Crystal & Symmetry & System & Method & Azimuthally averaged tensile surface stress [N/m] \\
\hline
EuGeZn & #194 & (10$\bar{1}$0) face, a half layer of Eu termination above ZnGe & r²SCAN & -0.1 \\
PtSeSn & #29 & (100) face, SnSe termination above 2 Pt & r²SCAN & -0.5 \\
La$_5$P$_6$Y & #12 & (10$\bar{1}$) face, La5P6Y termination above La5P6Y & r2SCAN+rVV10 & 1.2 \\
AuNdSb & #194 & (0001) face, a half layer of Nd termination above Sb & r²SCAN & 0.0 \\
C$_2$CrTi & #194 & (0001) face, a half layer of Cr termination above C & r²SCAN & -3.8 \\
Fe$_2$Si & #164 & (10$\bar{1}$0) face, FeSi termination above 2 Fe & r²SCAN & 1.8 \\
CaHfPt$_2$ & #123 & (102) face, Pt termination above CaHf & r²SCAN & 1.5 \\
ordered In$_{0.125}$Ga$_{0.875}$As & #216 & (100) face, a half layer of Ga termination above 4 As & r²SCAN & 0.1 \\
ordered Ba$_{0.5}$Sr$_{0.5}$Ag & #38 & (100) face, a half layer of SrAg termination above BaAg & r²SCAN & 0.1 \\
Cu$_2$Na$_2$S$_4$Zr & #12 & (20$\bar{1}$) face, Cu termination above Na & r²SCAN & 0.0 \\
PtS & P42/m & (101) surface, ending in Pt over 2 S & r²SCAN & -0.1 \\
Co$_4$Ir$_5$ & #71 & (010) face, Ir (out of Co$_2$Ir) termination above 2 Co (out of Co$_2$Ir), 3 Ir, Co$_2$Ir, Co$_2$Ir and 3 Ir & r²SCAN & 1.7 \\